Formula & Space group & Method & Result \\
\hline
orthorhombic NiTaAs$_2$ & Pnma & DFT-r2SCAN & small-sphere absorption in water over the 400–700 nm range 13 μm²/μm³; small-sphere absorption in water over the 700–1350 nm range 4.8 μm²/μm³ \\
tetragonal Bi$_2$Ca$_2$Ba$_2$Se & I4/mmm & r²SCAN+rVV10 and r²SCAN & Frohlich constant for electrons 1.16; conduction-band polaron binding energy 16 meV; electron polaron effective mass 0.30 m_0; hole Fröhlich coupling constant 1.99; E$_b$ (hole polaron) 27 meV; ⟨ħω_LO⟩ 14 meV \\
monoclinic V$_3$SI$_3$Br$_4$ & Cm & r²SCAN+U+rVV10 & hole effective mass along [010] 1.4 m_0; hole mass 2° off the a-axis 2.1 m_0; hole effective mass at 2° from the normal to the ab plane 14 m_0 \\
cubic TlIrRuHf & F-43m & PET-OMAD-S (machine-learned potential) & longitudinal wave velocity of the polycrystalline aggregate 4.357 km s⁻¹; transverse sound velocity v$_t$ of the polycrystalline aggregate 2.267 km s⁻¹; Debye temperature from elastic constants 295.1 K \\